According to r2SCAN meta-GGA, orthorhombic Ba2Pd5Ga3 (No. 72) has an unscreened plasma frequency of 2.96 eV, a root-mean-square Fermi velocity of 4.40 ×10⁵ m/s, a resistivity–mean free path product (ρλ) of 27.1 ×10⁻¹⁶ Ω m², a lowest Drude plasma frequency of 2.26 eV, an ω_p,max of 3.31 eV and a best-axis ρλ of 22.8 ×10⁻¹⁶ Ω m².
According to r2SCAN meta-GGA, tetragonal ScMn4Al8 (No. 139) has a highest spin moment in any atom-centred sphere of 2.60 μB and an E(best non-AM order) − E(best AM order) of -79 meV per magnetic atom.
At the r2SCAN with HSE06 band edges level, Pt vacancy in TbPtSb (F-43m) (in the growth that favours it most) shows a defect formation energy of the 0 charge state for E_F at the valence band edge of 0.45 eV.
At the r2SCAN+U level, orthorhombic CaCrB3O7 (No. 67) shows an n-type DOS effective mass of 2.2 m₀, a N_c at room temperature of 8.5e+19 per cm³, an energy distance to the next-lowest conduction band with the same spin orientation of 0.53 eV, a separation between E_c↑ and E_c↓ of 0.83 eV, a hole eff. mass of 3.6 m₀ and a m_dh* of 2.0 m₀.
According to HSE06 + SOC, the In0.3125Al0.0625Ga0.625P/AlGaAs (Al fraction 0.625) interface, strained to GaAs (001) has a CBO (Al0.625Ga0.375As − In0.3125Al0.0625Ga0.625P) of 0.053 eV, a VBO (In0.3125Al0.0625Ga0.625P − Al0.625Ga0.375As) of -0.119 eV, a theoretical band gap of In0.3125Al0.0625Ga0.625P of 2.021 eV and a theoretical band gap of Al0.625Ga0.375As of 1.955 eV.
According to HSE06 + SOC, electrons in rhombohedral Ag6MgF8 (No. 148) has a highest power factor normalised by the relaxation time at room temperature of 3.0 ×10¹⁰ W/(m K² s), a highest power factor normalised by the relaxation time at 600 K of 8.3 ×10¹⁰ W/(m K² s) and a highest power factor normalised by the relaxation time at 900 K of 15 ×10¹⁰ W/(m K² s).
At the r2SCAN+rVV10 level, monoclinic RbRaAsS4 (No. 11) shows an enthalpy of formation of -1.2 eV per atom.
At the DFT-LDA level, tetragonal ordered Ga0.5Al0.5As (No. 115) (shear strain of +5.4% between the [100] and [001] directions) (remark: doubtful) shows a m_e* of 0.07 m₀.
At the r2SCAN meta-GGA level, monoclinic Y4GeAs2Se (No. 10) shows a second-order elastic constant C46 of 16.6 GPa.
At the r2SCAN meta-GGA level, monoclinic Sr2CaRhO6 (No. 14) shows a second-order elastic constant C11 of 184 GPa, a second-order elastic constant C12 of 108 GPa, a second-order elastic constant C13 of 80.5 GPa, a second-order elastic constant C22 of 176 GPa, a second-order elastic constant C23 of 68.9 GPa and a second-order elastic constant C33 of 225 GPa.
At the WC level, hexagonal diamond Sn shows a lowest zone-center optical phonon frequency (negative if imaginary) of 26.22 cm^-1.
At the r2SCAN meta-GGA level, orthorhombic Ta2FeIr3 (No. 65) (in the V2FeIr3 lattice) shows a bulk modulus of 437 GPa.
At the r2SCAN meta-GGA level, rhombohedral CrMnNi4Sn2 (No. 166) shows a μ_0M of 0.90 T and a spin polarisation at the Fermi level of -14 %.
According to r2SCAN+rVV10, rhombohedral Na4HgP2 (No. 166) (temperature: 300 K) has a 50% quantile of the κ_L-weighted phonon frequency distribution for a 100 nm grain size of 55 cm^-1 and a 90% quantile of the κ_L-weighted phonon frequency distribution for a 100 nm grain size of 166 cm^-1.
At the r2SCAN+U level, monoclinic La4Ti5Si4O22 (No. 12) shows an onset of opposite-spin states below the top of the valence band of 0.25 eV and an opposite-spin conduction band edge above the CBM of 0.03 eV.
According to r2SCAN meta-GGA, orthorhombic CrPN3 (No. 38) has an electron occupation of the 3d subshell per chromium atom of 4.3, an occupied Cr 3d band center relative to the Fermi level of -3.35 eV, an electron occupation of the 3p subshell per phosphorus atom of 1.3, an occupied P 3p band center relative to the Fermi level of -7.28 eV, an electron occupation of the 2p subshell per nitrogen atom of 4.2 and an occupied N 2p band center relative to the Fermi level of -4.76 eV.
At the PET-OMat-S+D3(BJ) (machine-learned potential) level, KMgCuS2 (P2/c) (at 3 GPa) shows a lowest zone-center optical phonon frequency (negative if imaginary) of 47.52 cm^-1.
At the the RPA on formation and cohesion (on r2SCAN's orbitals) level, orthorhombic TiCu4Al (No. 65) shows a cohesive energy in the random-phase approximation of 3.67 eV per atom.
According to r2SCAN + SOC, rhombohedral TlInS2 (No. 166) (remark: The undoped crystal's own electrons and holes change the coefficient by 10 μV/K or more up to 10¹⁸ per cm³ at 900 K, and the second set's often at heavier doping and lower temperature too. Those values hang on the gap, and on giving electrons and holes the same relaxation time. r2SCAN usually makes a gap too narrow. HSE06 gives these bands a gap of 1.21 eV) has a σ/τ at zero doping and T = 600 K of 0.0015 ×10¹⁸ per Ω m s and a σ/τ at zero doping and T = 900 K of 0.049 ×10¹⁸ per Ω m s.
At the r2SCAN+rVV10 level, orthorhombic RbAgPu2S4 (No. 63) shows an n-type DOS effective mass of 3.7 m₀, a N_c at room temperature of 1.8e+20 per cm³, an energy distance to the next-lowest conduction band with the same spin orientation of 0.00 eV, a separation between E_c↑ and E_c↓ of 0.95 eV, a hole eff. mass of 0.64 m₀ and a m_dh* of 0.36 m₀.
At the r2SCAN meta-GGA level, a nearest-neighbor Au_Si–Se_Si pair in c-Si shows a binding energy E_b (isolated defects minus complex) for Au_Si[0] + Se_Si[2+] → (Au_Si–Se_Si)[2+] of 1.10 eV, a binding energy E_b (isolated defects minus complex) for Au_Si[0] + Se_Si[1+] → (Au_Si–Se_Si)[1+] of 1.43 eV, a binding energy E_b (isolated defects minus complex) for Au_Si[1-] + Se_Si[1+] → (Au_Si–Se_Si)[0] of 1.61 eV and a binding energy E_b (isolated defects minus complex) for Au_Si[1-] + Se_Si[0] → (Au_Si–Se_Si)[1-] of 1.43 eV.
At the PBEsol+DMFT level, hexagonal MnCoGe ((10-10) plane strained biaxially by +2.4%) shows a long-time d-shell moment in the paramagnet (maximum over sites) of 3.256 μB and a maximum short-time (τ = 0) d-shell moment of 3.469 μB.
According to r2SCAN and HSE06, trigonal BaPdCr2O8 (No. 147) has a frequency of the strongest IR mode of 868 cm^-1, an infrared intensity I_IR of the strongest IR-active phonon of 5938 km/mol, a total infrared intensity of 8421 km/mol and a highest polar longitudinal optical phonon frequency of 972 cm^-1.
At the r2SCAN meta-GGA level, tetragonal Ba2AgGa4Si3 (No. 115) shows a V/N of 22 Å3/atom.